PET-OMat-S (machine-learned potential) predicts that monoclinic Ti6TeS (Pm) has a B_0 of 117 GPa.
DFT (r2SCAN) gives orthorhombic LaPdCd2 (Cmcm) a B_0 of 75 GPa.
DFT (r2SCAN) predicts that Zr2Mn2Si2C (C2/m) has a B_0 of 159 GPa.
DFT (r2SCAN) predicts that tetragonal Ti4PdBi2 (I4/mcm) has a B_0 of 84 GPa.
r2SCAN+rVV10 predicts that monoclinic C2H4AgN3S2 (P21/c) has a B_0 of 20 GPa.
DFT (r2SCAN) gives MnRu5Si4 (P4/mmm) a B_0 of 251 GPa.
DFT (r2SCAN) predicts that monoclinic Zr6N5 (C2/m) has a B_0 of 226 GPa.
DFT (r2SCAN) predicts that rhombohedral CaPd2Zn (R-3m) has a B_0 of 57 GPa.